- Ta$_{9}$Fe$_{21}$Al$_{10}$ (P4/m), double counting: fixed, bands: r2scan, kelvin: 600: r2SCAN+DMFT at 600 K with a fixed double counting, paramagnetic, with an assumed rate for phonons DMFT-calculated specific electrical resistance at 600 K 1900 μΩ cm, Seebeck coefficient S of the paramagnetic phase at T = 600 K from DMFT -89 μV/K
- Ti$_{6}$Fe$_{7}$ (R$\bar{3}$), double counting: fixed, bands: r2scan, kelvin: 600: r2SCAN+DMFT at 600 K with a fixed double counting, paramagnetic, with an assumed rate for phonons (remark: with mostly assumed scattering) DMFT-calculated specific electrical resistance at 600 K 111 μΩ cm, thermopower at 600 K from DMFT 16 μV/K